Task: estimate the r²SCAN with spin–orbit coupling result for Co2HfIn (P4/mmm).
Answer: μ_orb of Co (spins ∥ c) 0.057 μB and orbital moment μL of Co for spins parallel to the a axis 0.065 μB

Q: What does r²SCAN with spin–orbit coupling give for La3Co2Ga2 (Immm)?
A: The orbital magnetic moment of cobalt with spins along [1 0 0.10] is 0.073 μB.

Q: What does r²SCAN with spin–orbit coupling give for PtFe3 (R-3m)?
A: The μ_orb of Pt (spins ∥ c) is 0.105 μB.

Q: What does r²SCAN with spin–orbit coupling give for FeWTi2 (P4/mmm)?
A: The μ_orb of Fe (spins ∥ c) is 0.052 μB and the orbital moment μL of Fe for spins parallel to the a axis is 0.070 μB.

Q: What does r²SCAN with spin–orbit coupling give for WFeB (Pnma)?
A: The μ_orb of W (spins ∥ b) is -0.008 μB, the μ_orb of Fe (spins ∥ b) is 0.112 μB, the μ_orb of W (spins ∥ c) is -0.001 μB and the μ_orb of Fe (spins ∥ c) is 0.090 μB.

Q: What does r²SCAN with spin–orbit coupling give for Fe2CoGaN (P4/mmm)?
A: The orbital moment μL of N for spins parallel to the a axis is 0.003 μB.

Task: estimate the r²SCAN with spin–orbit coupling result for Ir3MnY2Si4 (P-4m2).
Answer: orbital moment μL of Y for spins parallel to the a axis 0.000 μB, orbital moment μL of Mn for spins parallel to the a axis 0.054 μB, μ_orb of Y (spins ∥ b) 0.005 μB and μ_orb of Mn (spins ∥ b) 0.061 μB

Q: What does r²SCAN with spin–orbit coupling give for Pd4CoFe (P4/mmm)?
A: The μ_orb of Co (spins ∥ c) is 0.105 μB and the orbital moment μL of Co for spins parallel to the a axis is 0.074 μB.

Q: What does r²SCAN with spin–orbit coupling give for ZrMnNi (Imma)?
A: The μ_orb of Ni (spins ∥ b) is 0.033 μB.

Q: What does r²SCAN with spin–orbit coupling give for Co5Nb (F-43m)?
A: The orbital moment μL of Nb for spins parallel to the a axis is -0.014 μB.

Task: estimate the r²SCAN with spin–orbit coupling result for ZnNiCoHf (F-43m).
Answer: μ_orb of Co (spins ∥ c) 0.061 μB, μ_orb of Ni (spins ∥ c) 0.032 μB, orbital moment μL of Co for spins parallel to the a axis 0.059 μB and orbital moment μL of Ni for spins parallel to the a axis 0.010 μB

Task: estimate the r²SCAN with spin–orbit coupling result for V2NbAs3 (Pmc2_1).
Answer: μ_orb of Nb (spins ∥ c) -0.002 μB

Q: What does r²SCAN with spin–orbit coupling give for Ga3CoMg2 (P6_3/mmc)?
A: The μ_orb of Co (spins ∥ c) is 0.058 μB.

Q: What does r²SCAN with spin–orbit coupling give for GaRhCoFe (F-43m)?
A: The orbital moment μL of Fe for spins parallel to the a axis is 0.046 μB, the orbital moment μL of Co for spins parallel to the a axis is 0.042 μB and the orbital moment μL of Rh for spins parallel to the a axis is 0.016 μB.

Task: estimate the r²SCAN with spin–orbit coupling result for Ti2MnFeIr2Al2 (P-4m2).
Answer: μ_orb of Ti (spins ∥ c) -0.007 μB

Task: estimate the r²SCAN with spin–orbit coupling result for IrMnSrO6 (P312).
Answer: orbital moment μL of Mn with magnetisation parallel to [1 −1 0] -0.018 μB

Q: What does r²SCAN with spin–orbit coupling give for MnSiTe3 (R-3)?
A: The orbital moment μL of Mn for spins parallel to the a axis is 0.047 μB.

Task: estimate the r²SCAN with spin–orbit coupling result for Bi12MnO20 (C2).
Answer: μ_orb of Mn (spins ∥ b) -0.032 μB

Q: What does r²SCAN with spin–orbit coupling give for Ta2MnRa3O9 (P-3m1)?
A: The orbital moment μL of Mn for spins parallel to the a axis is 0.003 μB.

Task: estimate the r²SCAN with spin–orbit coupling result for Co8NbY3 (R3m).
Answer: μ_orb of Nb (spins ∥ c) -0.022 μB and orbital moment μL of Nb for spins parallel to the a axis -0.023 μB

Q: What does r²SCAN with spin–orbit coupling give for CrPbRbF6 (P3)?
A: The μ_orb of Cr (spins ∥ c) is -0.028 μB and the orbital moment μL of Cr for spins parallel to the a axis is -0.026 μB.

Q: What does r²SCAN with spin–orbit coupling give for Fe2CoSi (Pmmm)?
A: The μ_orb of Co (spins ∥ b) is 0.047 μB and the μ_orb of Co (spins ∥ c) is 0.030 μB.

Task: estimate the r²SCAN with spin–orbit coupling result for CuRh4Ni (P4/mmm).
Answer: μ_orb of Ni (spins ∥ c) 0.075 μB and μ_orb of Cu (spins ∥ c) 0.003 μB

Task: estimate the r²SCAN with spin–orbit coupling result for NiMn3Nb2 (P6_3/mmc).
Answer: μ_orb of Ni (spins ∥ c) 0.045 μB and orbital moment μL of Ni for spins parallel to the a axis 0.042 μB

Q: What does r²SCAN with spin–orbit coupling give for Cr4FeCuS8 (F-43m)?
A: The orbital moment μL of Cu for spins parallel to the a axis is 0.010 μB, the orbital moment μL of Fe for spins parallel to the a axis is 0.044 μB and the orbital moment μL of Cr for spins parallel to the a axis is -0.019 μB.

Q: What does r²SCAN with spin–orbit coupling give for Au4TiHf (P4/mmm)?
A: The orbital moment μL of Hf for spins parallel to the a axis is -0.005 μB.

Q: What does r²SCAN with spin–orbit coupling give for AlCoFe4 (P4/mmm)?
A: The μ_orb of Co (spins ∥ c) is 0.065 μB and the orbital moment μL of Co for spins parallel to the a axis is 0.073 μB.

Q: What does r²SCAN with spin–orbit coupling give for Pt2FeCa2 (Immm)?
A: The μ_orb of Pt (spins ∥ c) is 0.055 μB and the orbital moment μL of Pt for spins parallel to the a axis is 0.037 μB.

Task: estimate the r²SCAN with spin–orbit coupling result for VMnNiPt (Pmmm).
Answer: μ_orb of V (spins ∥ c) -0.016 μB and μ_orb of Pt (spins ∥ c) 0.041 μB

Task: estimate the r²SCAN with spin–orbit coupling result for Sn4Fe (I4/mmm).
Answer: μ_orb of Fe (spins ∥ c) 0.087 μB and orbital moment μL of Fe with magnetisation parallel to [110] 0.067 μB

Q: What does r²SCAN with spin–orbit coupling give for RhFeTa4 (P4/mcc)?
A: The μ_orb of Fe (spins ∥ c) is 0.075 μB, the orbital moment μL of Ta for spins parallel to the a axis is -0.008 μB, the orbital moment μL of Fe for spins parallel to the a axis is 0.052 μB and the orbital moment μL of Rh for spins parallel to the a axis is 0.004 μB.

Q: What does r²SCAN with spin–orbit coupling give for FeCoPt3 (P21/m)?
A: The μ_orb of Co (spins ∥ b) is 0.050 μB.